hexagonal Fe₂MnPt (space group P6̄m2) | DFT-PBEsol | density 11.60 g/cc | nearest-neighbor distance averaged over all atoms 2.595 Å | lattice parameter along the a axis 2.656 Å | unit-cell parameter c 8.475 Å | average bond length from Mn to its 12 closest atoms 2.615 Å
Tm5Pt4 (space group Pnma) | DFT-r2SCAN | density 13.74 g/cc | decomposition energy ΔE_d (compound minus competing phases) 0 meV per atom | density of states at the Fermi energy 0.60 per eV per atom
rhombohedral CdGaSSb (space group R3m) | r2SCAN+rVV10 | density 5.21 g/cc | decomposition energy ΔE_d (compound minus competing phases) 14 meV per atom | cohesion energy 3.04 eV per atom
monoclinic CoGe₃Hf₃ (space group C2/m) | DFT-r2SCAN | density 11.43 g/cc | decomposition energy ΔE_d (compound minus competing phases) 4 meV per atom | cohesion energy 5.73 eV per atom | density of states at the Fermi energy 0.39 per eV per atom